First-principles data

1. potassium hydride (KH) (No. 225): LDA unit cell volume 161.1 Å³, number of atoms in the cell 8, volume per atom 20.14 Å³
2. Li₂PbGeSe₄ (No. 8): r2SCAN unit cell volume 390.1 Å³, number of formula units Z 2
3. Sn₄WO₁₁ (No. 2): r2SCAN unit cell volume 383.7 Å³, number of formula units Z 2, volume per atom 11.99 Å³
4. Cu₂InAlSe₄ (No. 164): PBEsol+D3 unit cell volume (8 atoms) 185.4 Å³
5. Mn₃Co₂Ge₅ (No. 164): r2SCAN unit cell volume 149.2 Å³, number of atoms in the cell 10
6. SrLa2PbO6 (R-3): HSE06 unit cell volume (hexagonal axes, 30 atoms) 499.2 Å³
7. Pb₂TiReO₆ (No. 74): r2SCAN+U unit cell volume (Z = 4) 554.0 Å³
8. Cs₃BeF₅ (No. 140): r2SCAN unit cell volume (36 atoms) 737.6 Å³, volume per atom 20.49 Å³
9. Hf₂As₄O₁₃F₂ (No. 5): r2SCAN+rVV10 unit cell volume (Z = 2) 657.3 Å³
10. LiNiF3 (R-3): PBE+U unit cell volume (hexagonal axes, 30 atoms) 319.8 Å³, volume per atom 10.66 Å³
11. anti-K2NiF4-type Ba₄As₂O: PBEsol unit cell volume 454.8 Å³, number of atoms in the cell 14
12. Li₃Ba₂AgTe₄ (No. 164): r2SCAN+rVV10 unit cell volume 617.6 Å³, number of formula units Z 2, volume per atom 30.88 Å³
13. silicon(IV) oxide (SiO₂) (No. 180): PBE+D3 unit cell volume (9 atoms) 124.6 Å³, volume per atom 13.84 Å³
14. MgZn₅Te₆ (No. 162): PBEsol unit cell volume (Z = 1) 280.7 Å³
15. TiSn4S8Se2 (C2/m): r2SCAN+D3(BJ) unit cell volume (30 atoms) 691.1 Å³
16. CsAgSe (P4/nmm): HSEsol unit cell volume (6 atoms) 176.6 Å³, volume per atom 29.44 Å³
17. Rb₂TlPO₄ (No. 121): r2SCAN unit cell volume 313.5 Å³, number of atoms in the cell 16
18. Fe₄Pt₃Ni (No. 12): PBEsol unit cell volume (Z = 2) 204.6 Å³, volume per atom 12.79 Å³
19. CaRhAsF (No. 129): r2SCAN unit cell volume 132.2 Å³, number of formula units Z 2
20. zinc metaborate (ZnB₂O₄) (No. 7): r2SCAN unit cell volume (Z = 2) 117.2 Å³, volume per atom 8.370 Å³
21. Zn₂HfSnO₆ (No. 146): WC unit cell volume (hexagonal axes) 344.6 Å³, number of atoms in the cell 30
22. ZrPd₃ (No. 194): r2SCAN unit cell volume 128.2 Å³, number of atoms in the cell 8
23. Sn3(BO3)4 (R-3): r2SCAN+rVV10 unit cell volume (hexagonal axes) 601.9 Å³, number of formula units Z 3, volume per atom 10.56 Å³
24. Y4MgRu2Zn (R-3m): r2SCAN unit cell volume (hexagonal axes) 518.2 Å³, number of formula units Z 3